First-principles data

[r2SCAN] Rh5Sn (space group Cmmm, orthorhombic): conventional cell volume = 176.3 Å³, number of formula units Z = 2, volume per atom = 14.69 Å³
[PBEsol] NbWMo2 (space group Pm, monoclinic): conventional cell volume = 127.1 Å³, number of formula units Z = 2
[PET-MAD-S 1.6+D3(BJ) (machine-learned potential)] Bi4Te5Se (space group R3m): conventional cell volume (hexagonal axes) = 1016 Å³, number of atoms in the cell = 30, volume per atom = 33.87 Å³
[revPBE+D3] SrSn2Se4 (space group Fdd2, orthorhombic) (remark: it relaxed far from the starting structure): conventional cell volume (Z = 32) = 6377 Å³
[r²SCAN+rVV10] IOF3 (space group Cm): conventional cell volume = 149.3 Å³, number of formula units Z = 2, volume per atom = 14.93 Å³
[MACE-MPA-0+D3(BJ) (machine-learned potential)] AgLiCl2 (space group R-3m, rhombohedral): conventional cell volume (hexagonal axes, 12 atoms) = 223.0 Å³
[LDA] MgZnSeS (space group Pna21, orthorhombic): conventional cell volume = 349.6 Å³, number of formula units Z = 4
[HSE06] CsAlTe2 (space group Immm): conventional cell volume = 703.4 Å³, number of formula units Z = 4, volume per atom = 43.96 Å³
[PBE+D3(BJ)] GaVGe2 (space group R3m, rhombohedral): conventional cell volume (hexagonal axes) = 195.5 Å³, number of atoms in the cell = 12
[rVV10] SnPt2S2Se4 (space group C2/m): conventional cell volume (Z = 2) = 405.1 Å³
[r²SCAN+rVV10] C2H2Cs2N10 (space group P212121, orthorhombic): conventional cell volume (64 atoms) = 906.2 Å³
[r²SCAN+rVV10] Cu3(SeO3)2F2 (space group C2/m, monoclinic): conventional cell volume = 337.5 Å³, number of atoms in the cell = 26
[LDA] NbRu2Al (space group Fm-3m, cubic): conventional cell volume = 225.3 Å³, number of formula units Z = 4
[PET-OMat-S (machine-learned potential)] In5Al3N8 (space group P1, triclinic): conventional cell volume (16 atoms) = 220.6 Å³
[PBEsol] In2GaAl3As6 (space group C222): conventional cell volume = 586.4 Å³, number of formula units Z = 2
[PET-OMat-S (machine-learned potential)] HfCoNiIn (space group F-43m, cubic): conventional cell volume = 246.5 Å³, number of atoms in the cell = 16, volume per atom = 15.40 Å³
[r²SCAN+D3(BJ)] HfZr2S2TeSe3 (space group Cm, monoclinic): conventional cell volume = 461.5 Å³, number of atoms in the cell = 18, volume per atom = 25.64 Å³
[r²SCAN+U+rVV10] TiVBr2Cl2 (space group P2/c, monoclinic): conventional cell volume (12 atoms) = 290.6 Å³, volume per atom = 24.22 Å³
[LDA] Al2PAs (space group P4/mmm, tetragonal): conventional cell volume = 66.87 Å³, number of formula units Z = 1, volume per atom = 16.72 Å³
[PBEsol] Cu2CdTiS2Se2 (space group Fmm2, orthorhombic): conventional cell volume (32 atoms) = 671.8 Å³
[PET-OMat-S+D3(BJ) (machine-learned potential)] SrZrN2 (space group R-3m, rhombohedral): conventional cell volume (hexagonal axes, Z = 3) = 172.4 Å³
[r2SCAN] Ta3Se (space group Pm-3n): conventional cell volume = 137.7 Å³, number of atoms in the cell = 8
[r²SCAN+rVV10] RbTaOCl4 (space group P4, tetragonal): conventional cell volume = 183.8 Å³, number of atoms in the cell = 7, volume per atom = 26.25 Å³
[r2SCAN] Gd3Ni2B2N3 (space group I4/mmm, tetragonal): conventional cell volume (20 atoms) = 248.2 Å³, volume per atom = 12.41 Å³
[PBE] Fe2Co7Pt (space group P3m1, trigonal): conventional cell volume (Z = 1) = 117.2 Å³
[r²SCAN+rVV10] C2H13B11KNO (space group C2/m, monoclinic): conventional cell volume (116 atoms) = 1101 Å³
[HSE06] AgBe2AlTe4 (space group I-42m, tetragonal): conventional cell volume = 421.9 Å³, number of formula units Z = 2
[r²SCAN+rVV10] RbLi2CuS2 (space group I4/mmm, tetragonal): conventional cell volume (Z = 2) = 256.8 Å³
[HSE06+D3] BaTe4O9 (space group C2/c, monoclinic): conventional cell volume = 1813 Å³, number of formula units Z = 8
[r2SCAN] LaAu3O6 (space group P-3m1): conventional cell volume (10 atoms) = 152.6 Å³
[SCAN] ZrTaNi2Au2Al2 (space group P3m1): conventional cell volume (Z = 1) = 124.8 Å³
[PBEsol] Mg2ZnO3 (space group Immm, orthorhombic): conventional cell volume = 113.7 Å³, number of atoms in the cell = 12